## HfN2Zn in P3m1
r2SCAN results
volumetric mass density: 9.37 g/cm3
E_compound − E_competing phases: -69 meV per atom
crystal binding energy relative to isolated atoms: 5.53 eV/atom

## Al3B4Be2 in P-3m1
r2SCAN results
volumetric mass density: 2.86 g/cm3
E_compound − E_competing phases: 214 meV per atom
crystal binding energy relative to isolated atoms: 4.66 eV/atom
electronic density of states at the Fermi level N(EF): 0.10 per eV per atom

## VNi4P16 in C2/c
r2SCAN results
volumetric mass density: 4.33 g/cm3
E_compound − E_competing phases: 12 meV per atom
crystal binding energy relative to isolated atoms: 4.04 eV/atom
electronic density of states at the Fermi level N(EF): 0.31 per eV per atom

## Ba2Bi4O9 in Cm
r2SCAN results
volumetric mass density: 7.87 g/cm3
E_compound − E_competing phases: 102 meV per atom
crystal binding energy relative to isolated atoms: 4.22 eV/atom
electronic density of states at the Fermi level N(EF): 0.12 per eV per atom